At the GGA-PBEsol level, the Re-Ir compound ReIr₃ (P6₃/mmc, hexagonal) shows a cell volume V of 112.8 Å³ and a number of atoms in the cell of 8. At the r²SCAN level, CsSi2BO6 (I41/acd) shows a cell volume V (Z = 16) of 2205 Å³ and a volume per atom of 13.78 Å³. According to r²SCAN, Mg₂Ir₄In₂B (magnesium iridium indium boride) (I4/mmm, tetragonal) has a cell volume V (18 atoms) of 273.8 Å³. At the GGA-PBEsol level, Hf₃NbCN₃ (P4/mmm, tetragonal) shows a cell volume V of 90.77 Å³, a number of atoms in the cell of 8 and a volume per atom of 11.35 Å³. According to GGA-PBEsol, Hf₃TiS₈ (hafnium titanium sulfide) (C2/m, monoclinic) has a cell volume V of 493.8 Å³, a number of formula units Z of 2 and a volume per atom of 20.57 Å³. At the PET-OMAD-S (machine-learned potential) level, ScGeSbTe4 (I-4m2) shows a cell volume V of 411.0 Å³ and a number of formula units Z of 2. At the PET-OMAD-S (machine-learned potential) level, Sn (Fm-3m) shows a cell volume V of 105.2 Å³ and a number of atoms in the cell of 4. According to r2SCAN+U, Be2CoMnO4 (Pc) has a cell volume V (Z = 2) of 148.8 Å³. According to PET-MAD-S 1.6 (machine-learned potential), NbPS (C2/m, monoclinic) has a cell volume V of 195.5 Å³ and a number of formula units Z of 4. According to PET-OMAD-S+D3(BJ) (machine-learned potential), Ga₇AlAs₂Sb₆ (Pm, monoclinic) has a cell volume V (16 atoms) of 418.1 Å³. According to r²SCAN, Ba2Cu2US5 (C2/m) has a cell volume V of 469.2 Å³ and a number of atoms in the cell of 20. According to HSEsol, ZnAu₂O₄ (zinc gold oxide) (C2/m, monoclinic) has a cell volume V (28 atoms) of 335.7 Å³.